According to rVV10, an Ag dopant on an In site (AgIn) (site 1 of 2) in ε-indium monoselenide (P-6m2) (site fraction 1/16) has a theoretical gap between filled and empty levels of 0.000 eV.
At the hybrid DFT (HSE06) level, a vanadium dopant on a Ti site (site 1 of 2) in monoclinic La2Ti2SiO9 (C2/m) (site fraction 1/4) shows a theoretical gap between filled and empty levels of 2.782 eV and a largest spin moment on one atom of 0.941 μB.
At the DSH level, tetragonal K5CoSeO2 (P4/mmm) shows a theoretical gap between filled and empty levels of 1.641 eV and a largest spin moment on one atom of 2.305 μB.
According to rev-vdW-DF2, a neutral Sb antisite on the As site (SbAs) (site 6 of 6) in monoclinic Ga5Al2As6Sb (Cm) (supercell size: 42 atoms) has a theoretical gap between filled and empty levels of 0.000 eV.
According to DFT (r2SCAN), Mn substituting for Ge (site 1 of 2) in Ge (P43212) (1 in 48) has a theoretical gap between filled and empty levels of 0.000 eV.
According to hybrid DFT (HSE06), an As dopant on a Se site (AsSe) (next to 1 Cd and 3 Zn) in monoclinic Cd3Zn2S2Se3 (Cm) (site fraction 1/9) has a theoretical gap between filled and empty levels of 0.000 eV.
According to RS-DDH, a Ca dopant on a La site (CaLa) in orthorhombic lanthanum gallate (Pnma) (site fraction 1/8) has a theoretical gap between filled and empty levels of 0.000 eV, a net spin moment of the cell of 1 μB and a largest spin moment on one atom of 0.070 μB.
According to optB88-vdW, a vanadium dopant on a Sn site in orthorhombic BaAu2SnS4 (C2221) (site fraction 1/4) has a theoretical gap between filled and empty levels of 0.182 eV.
According to DFT (PBEsol), a Sn dopant on an As site (SnAs) (site 3 of 3) in orthorhombic In4PAs3 (P2221) (site fraction 1/12) has a theoretical gap between filled and empty levels of 0.000 eV.
At the r2SCAN+rVV10 level, a N dopant on an O site (N_{O}) (site 3 of 6) in triclinic Sc2ZnVO6 (P1) (site fraction 1/18) shows a theoretical gap between filled and empty levels of 0.816 eV.
According to M06, rhombohedral RuGaF6 (R-3) has a theoretical gap between filled and empty levels of 3.459 eV and a largest spin moment on one atom of 0.900 μB.
According to hybrid DFT (HSE06), orthorhombic CaCuBi (Pnma) (remark: doubtful: it relaxed to a cell whose proportions differ from the given one's by over 8%) has a theoretical gap between filled and empty levels of 0.076 eV.